1. YbNiH3 (Pm-3m): DFT-r2SCAN conventional cell volume 42.40 Å³, number of atoms in the cell 5
2. MgK6I8 (Fm-3m): r2SCAN+rVV10 conventional cell volume (60 atoms) 2657 Å³